According to optB88-vdW, Ti2ZrS5Se [P3m1, trigonal] has a unit cell volume of 188.9 Å³, a number of formula units Z of 1 and a volume per atom of 20.99 Å³.

According to PBEsol, ordered Ge0.5Si0.5C [R3m, rhombohedral] has a unit cell volume (hexagonal axes) of 134.5 Å³, a number of atoms in the cell of 12 and a volume per atom of 11.21 Å³.

At the PET-OMat-S (machine-learned potential) level, chalcopyrite CuGaSe2 shows a unit cell volume of 361.9 Å³ and a number of formula units Z of 4.

At the MACE-MPA-0 (machine-learned potential) level, InAu2Sb [Pmmn] shows a unit cell volume of 190.5 Å³, a number of formula units Z of 2 and a volume per atom of 23.81 Å³.

According to r2SCAN+U, Cu3GeF8 [C222] has a unit-cell volume of 329.0 Å³ and a number of atoms in the cell of 24.

At the MACE-MPA-0 (machine-learned potential) level, Tl3AsO4 [P63, hexagonal] shows a cell volume V (16 atoms) of 391.5 Å³ and a volume per atom of 24.47 Å³.

According to r²SCAN, Cs8ZrMo6O24 [C2/m, monoclinic] has a volume of the conventional unit cell (Z = 2) of 1603 Å³ and a volume per atom of 20.55 Å³.

According to r2SCAN+rVV10, CaAgSb [Pnma, orthorhombic] has a unit cell volume of 294.6 Å³, a number of formula units Z of 4 and a volume per atom of 24.55 Å³.

At the optPBE-vdW level, PSnF7 [P-1, triclinic] shows a unit cell volume of 232.0 Å³ and a number of formula units Z of 2.

At the r²SCAN level, Zr2P2Te [Immm, orthorhombic] shows a unit cell volume of 254.0 Å³ and a number of atoms in the cell of 10.

According to PBE+U, Cs3Fe2F7 [I4/mmm, tetragonal] has a volume of the conventional unit cell of 448.8 Å³ and a number of formula units Z of 2.

At the MACE-MPA-0 (machine-learned potential) level, Li7AgO4 [P-43m, cubic] shows a unit cell volume (12 atoms) of 116.2 Å³.

According to r²SCAN, Y3InO6 [Cmc21, orthorhombic] has a unit cell volume (Z = 4) of 550.4 Å³ and a volume per atom of 13.76 Å³.

According to PET-OMat-S (machine-learned potential), NiCu6 [R-3m, rhombohedral] has a unit cell volume (hexagonal axes) of 244.8 Å³ and a number of atoms in the cell of 21.

At the r2SCAN+D4 level, Bi2GeSe4 [R-3m, rhombohedral] shows a unit-cell volume (hexagonal axes, Z = 3) of 575.8 Å³ and a volume per atom of 27.42 Å³.

At the PBEsol level, Ca3Ag4In2 [C2/m, monoclinic] shows a volume of the unit cell of 426.3 Å³ and a number of formula units Z of 2.